{"formula": "Cd3Br2", "sg": "Fddd", "xc": "HSE06", "theoretical direct gap E_g^dir [eV]": 1.43}
{"formula": "orthorhombic Bi2Se3", "sg": "Pnma", "case": "F on Se's site, site 4c at 0.22 0.25 0.3, in the growth that favours it most", "xc": "r2SCAN+rVV10 with HSE06 band edges", "remark": "further charges may be stable", "defect formation energy at mid-gap [eV]": 0.27}
{"formula": "Pu2ClF4", "sg": "No. 166", "xc": "r2SCAN+U", "electronic density of states at the Fermi level N(E_F) [per eV per atom]": 1.05}
{"formula": "AlNiP", "sg": "No. 194", "xc": "PBEsol", "theoretical band-gap energy [eV]": 0.00}
{"formula": "F-43m aluminum antimonide (110) covered by P41212 Ti5Si4(100)", "xc": "r2SCAN+rVV10", "shortest film–substrate distance [Å]": 2.50, "interface dipole [eV]": -0.85}
{"formula": "zinc selenide", "sg": "No. 160", "xc": "r2SCAN", "dimensionless Fröhlich coupling strength for electrons": 0.381, "stabilisation energy of the electron polaron [meV]": 12, "electron polaron effective mass [m_e]": 0.14, "Fröhlich polaron coupling constant for holes": 0.880, "binding energy of the hole polaron [meV]": 27, "polaron-renormalised hole mass [m_e]": 0.95}
{"formula": "TiIrZn", "sg": "No. 164", "xc": "r2SCAN+DMFT at 600 K with a fixed double counting, paramagnetic", "PM-state E_gap (DMFT) [eV]": 0.0, "DFT+DMFT mass enhancement factor": 1.06, "Sommerfeld parameter γ per f.u. in dynamical mean-field theory (DMFT) [mJ/(mol K²)]": 1.5, "DMFT instantaneous local magnetic moment [Bohr magnetons]": 1.573, "long-time μ_loc (DMFT) [Bohr magnetons]": 0.06}
{"formula": "CuAgGa4", "sg": "No. 123", "xc": "r2SCAN", "electric field gradient V_zz at Ga [×10²¹ V/m²]": -2.85, "Ga quadrupolar asymmetry parameter η_Q": 0.90, "modulus of the gallium nuclear quadrupole coupling e²Qq/h [MHz]": 11.8, "highest Ga NQR frequency [MHz]": 6.63}